compound & symmetry & method & result \\
\hline
LiO4Ti2 & C2/m, monoclinic & r2SCAN+U shifted to the HSE06 gap & calculated onset above band gap 0.05 eV; onset of direct absorption at 10 per μm 1.53 eV; direct absorption at 589 nm 36 per μm; efficiency of an ideal solar cell 0.5 μm thick by direct absorption 30.3 % \\
ClPuTe & P21/m, monoclinic & r2SCAN+rVV10 shifted to the HSE06 gap & calculated onset above band gap 0.12 eV; onset of direct absorption at 10 per μm 2.18 eV; direct absorption at 589 nm 6.8 per μm; efficiency of an ideal solar cell 0.5 μm thick by direct absorption 22.8 % \\
RbKGa3 & I4/mmm & r2SCAN shifted to the HSE06 gap & calculated onset above band gap 0.28 eV; onset of direct absorption at 10 per μm 1.30 eV; direct absorption at 589 nm 61 per μm; efficiency of an ideal solar cell 0.5 μm thick by direct absorption 14.4 % \\
Li4CoFeO6 & P1 & r2SCAN+U shifted to the HSE06 gap & calculated onset above band gap 0.13 eV; onset of direct absorption at 10 per μm 2.65 eV; direct absorption at 589 nm 0.63 per μm; efficiency of an ideal solar cell 0.5 μm thick by direct absorption 18.2 % \\
AgP3S6 & P2/c, monoclinic & r2SCAN+rVV10 shifted to the HSE06 gap & calculated onset above band gap 0.23 eV; onset of direct absorption at 10 per μm 2.90 eV; direct absorption at 589 nm 0.00 per μm; efficiency of an ideal solar cell 0.5 μm thick by direct absorption 7.1 % \\
BiIn2S6Sc & P21/m, monoclinic & r2SCAN+rVV10 shifted to the HSE06 gap & calculated onset above band gap 0.27 eV; onset of direct absorption at 10 per μm 3.14 eV; direct absorption at 589 nm 0.00 per μm; efficiency of an ideal solar cell 0.5 μm thick by direct absorption 7.1 % \\
Np3Rb4S8Sc & R-3m, rhombohedral & r2SCAN+rVV10 shifted to the HSE06 gap & calculated onset above band gap 0.08 eV; onset of direct absorption at 10 per μm 1.94 eV; direct absorption at 589 nm 17 per μm; efficiency of an ideal solar cell 0.5 μm thick by direct absorption 30.1 % \\
Cs2Sb & Pnma & r2SCAN+rVV10 shifted to the HSE06 gap & calculated onset above band gap 0.22 eV; onset of direct absorption at 10 per μm 2.17 eV; direct absorption at 589 nm 6.7 per μm; efficiency of an ideal solar cell 0.5 μm thick by direct absorption 23.7 % \\
SbAsTe3 & Pnma & r2SCAN+rVV10 shifted to the HSE06 gap & calculated onset above band gap 0.15 eV; onset of direct absorption at 10 per μm 1.20 eV; direct absorption at 589 nm 76 per μm; efficiency of an ideal solar cell 0.5 μm thick by direct absorption 24.4 % \\
CdCl6RbRu & C2, monoclinic & r2SCAN+rVV10 shifted to the HSE06 gap & calculated onset above band gap 0.02 eV; onset of direct absorption at 10 per μm 3.95 eV; direct absorption at 589 nm 1.4 per μm; efficiency of an ideal solar cell 0.5 μm thick by direct absorption 10.8 % \\
Cs2F7Ti & C2/c, monoclinic & r2SCAN shifted to the HSE06 gap & calculated onset above band gap 0.00 eV; onset of direct absorption at 10 per μm 2.03 eV; efficiency of an ideal solar cell 0.5 μm thick by direct absorption 19.4 % \\
AgF5Zn & C2/c, monoclinic & r2SCAN shifted to the HSE06 gap & calculated onset above band gap 0.38 eV; onset of direct absorption at 10 per μm 1.99 eV; direct absorption at 589 nm 12 per μm; efficiency of an ideal solar cell 0.5 μm thick by direct absorption 19.3 % \\
BaLaCuTe3 & P21/m & r2SCAN+rVV10 shifted to the HSE06 gap & calculated onset above band gap 0.87 eV; onset of direct absorption at 10 per μm 2.61 eV; direct absorption at 589 nm 1.3 per μm; efficiency of an ideal solar cell 0.5 μm thick by direct absorption 14.8 % \\
Ag8SnSe6 & Pmn21 & r2SCAN shifted to the HSE06 gap & calculated onset above band gap 0.12 eV; onset of direct absorption at 10 per μm 2.45 eV; direct absorption at 589 nm 6.9 per μm; efficiency of an ideal solar cell 0.5 μm thick by direct absorption 25.0 % \\
F5O7V6 & P1, triclinic & r2SCAN+U shifted to the HSE06 gap & calculated onset above band gap 0.23 eV; onset of direct absorption at 10 per μm 2.00 eV; direct absorption at 589 nm 25 per μm; efficiency of an ideal solar cell 0.5 μm thick by direct absorption 20.6 % \\
Cd2MgTe3 & Cc, monoclinic & r2SCAN+rVV10 shifted to the HSE06 gap & calculated onset above band gap 0.03 eV; onset of direct absorption at 10 per μm 3.20 eV; direct absorption at 589 nm 0.00 per μm; efficiency of an ideal solar cell 0.5 μm thick by direct absorption 18.3 % \\
K3LiS8U3 & R-3m, rhombohedral & r2SCAN+rVV10 shifted to the HSE06 gap & calculated onset above band gap 0.05 eV; onset of direct absorption at 10 per μm 2.44 eV; direct absorption at 589 nm 0.00 per μm; efficiency of an ideal solar cell 0.5 μm thick by direct absorption 14.3 % \\
AsBePSn & I212121, orthorhombic & r2SCAN shifted to the HSE06 gap & calculated onset above band gap 0.78 eV; onset of direct absorption at 10 per μm 2.60 eV; direct absorption at 589 nm 0.72 per μm; efficiency of an ideal solar cell 0.5 μm thick by direct absorption 12.7 % \\
Cu2GaSbS4 & Pmn21 & r2SCAN shifted to the HSE06 gap & calculated onset above band gap 0.41 eV; onset of direct absorption at 10 per μm 1.89 eV; direct absorption at 589 nm 20 per μm; efficiency of an ideal solar cell 0.5 μm thick by direct absorption 20.7 % \\
SnSr2Te3 & Immm, orthorhombic & r2SCAN+rVV10 shifted to the HSE06 gap & calculated onset above band gap 0.06 eV; onset of direct absorption at 10 per μm 1.69 eV; direct absorption at 589 nm 24 per μm; efficiency of an ideal solar cell 0.5 μm thick by direct absorption 28.1 % \\
MoO6PaRb2 & I4/mmm, tetragonal & r2SCAN shifted to the HSE06 gap & calculated onset above band gap 0.36 eV; onset of direct absorption at 10 per μm 2.66 eV; direct absorption at 589 nm 2.4 per μm; efficiency of an ideal solar cell 0.5 μm thick by direct absorption 15.5 % \\
BaSb & P-62m, hexagonal & r2SCAN+rVV10 shifted to the HSE06 gap & calculated onset above band gap 0.89 eV; onset of direct absorption at 10 per μm 1.88 eV; efficiency of an ideal solar cell 0.5 μm thick by direct absorption 10.6 % \\
Cd2O4Pb & Pbam, orthorhombic & r2SCAN shifted to the HSE06 gap & calculated onset above band gap 0.74 eV; onset of direct absorption at 10 per μm 2.65 eV; direct absorption at 589 nm 3.7 per μm; efficiency of an ideal solar cell 0.5 μm thick by direct absorption 14.1 % \\
CaTiV(PO4)3 & Cc & r2SCAN+U shifted to the HSE06 gap & calculated onset above band gap 0.07 eV; onset of direct absorption at 10 per μm 2.92 eV; direct absorption at 589 nm 0.00 per μm; efficiency of an ideal solar cell 0.5 μm thick by direct absorption 7.5 % \\